Computed values

Crystal  Space group  Method  Result  experiment
SnThOS2  P4/nmm  hybrid DFT (HSE06)  theoretical least direct gap 1.43 eV  -
Nb2O2Br3Cl  P1  hybrid DFT (HSE06)  theoretical least direct gap 1.98 eV  -
Be3Na2KSb3  P3m1  HSEsol  theoretical least direct gap 1.52 eV; density 3.64 g/cm³; energy above competing phases 14 meV/atom  -
BaCo2O4  Ima2  r2SCAN+U  theoretical least direct gap 1.55 eV  -
In2Mg3O6  C2/m  hybrid DFT (HSE06)  theoretical least direct gap 4.29 eV; density 5.32 g/cm³; energy above competing phases 91 meV/atom  -
BiLiTe2  P3m1  hybrid DFT (HSE06)  theoretical least direct gap 1.99 eV  -
Fe2O3 (diiron trioxide)  P-31c  r2SCAN+U  theoretical least direct gap 2.14 eV  Fe2O3 (corundum, R-3c): smallest direct gap = 2.58 eV (photoelectrochemical spectral response)
CuKTe  P63/mmc  hybrid DFT (HSE06)  theoretical least direct gap 1.58 eV  -
CrMgRb2F6  P4/mmm  r2SCAN+U  theoretical least direct gap 1.86 eV  -
KIOF4  P4/n  hybrid DFT (HSE06)  theoretical least direct gap 7.03 eV  -
FrMgF3  Pm-3m  hybrid DFT (HSE06)  theoretical least direct gap 7.89 eV; density 6.46 g/cm³; energy above competing phases 112 meV/atom  -
WCrRa2O6  C2/m  r2SCAN+U+rVV10  theoretical least direct gap 1.33 eV  -
LiBC2  Cmcm  hybrid DFT (HSE06)  theoretical least direct gap 1.32 eV  -
Rb2Na2BaP2  R-3m  hybrid DFT (HSE06)  theoretical least direct gap 1.52 eV  -
Sn2InI5  I4/mcm  hybrid DFT (HSE06)  theoretical least direct gap 2.12 eV  -
LaKGeSe4  P21  hybrid DFT (HSE06)  theoretical least direct gap 2.59 eV  -